First-principles data

Ca3(BH4)3(BO3) (Cmc21) by r²SCAN => largest Pockels coefficient 0.67 pm/V, largest n3r 3.28 pm/V, largest n3r over the permittivity along the field 0.46 pm/V
sulvanite Cu3VS4 (P-43m) by r²SCAN => largest Pockels coefficient 0.18 pm/V, largest n3r 3.15 pm/V, largest n3r over the permittivity along the field 0.44 pm/V, refractive index 2.615
CaLa4Si3O13 (P63) by r²SCAN => largest Pockels coefficient 1.35 pm/V, largest n3r 8.81 pm/V, largest n3r over the permittivity along the field 0.65 pm/V
Zr<sub>3</sub>GeO<sub>8</sub> (I-42m) by r²SCAN => largest Pockels coefficient 2.75 pm/V, largest n3r 28.4 pm/V, largest n3r over the permittivity along the field 1.23 pm/V
Cd<sub>2</sub>Zn<sub>2</sub>Te<sub>3</sub>Se (C2) by r²SCAN and r²SCAN+rVV10 => largest Pockels coefficient 4.92 pm/V, largest n3r 101 pm/V, largest n3r over the permittivity along the field 9.64 pm/V
Cu3VTe2S2 (Cmm2) by r²SCAN => largest Pockels coefficient 1.45 pm/V, largest n3r 36.4 pm/V, largest n3r over the permittivity along the field 3.84 pm/V
BaCa<sub>2</sub>WN<sub>4</sub> (Pmn2<sub>1</sub>) by r²SCAN => largest Pockels coefficient 4.09 pm/V, largest n3r 43.4 pm/V, largest n3r over the permittivity along the field 3.64 pm/V
CsCd(NO<sub>2</sub>)<sub>3</sub> (R3) by r²SCAN => largest Pockels coefficient 2.90 pm/V, largest n3r 14.0 pm/V, largest n3r over the permittivity along the field 2.50 pm/V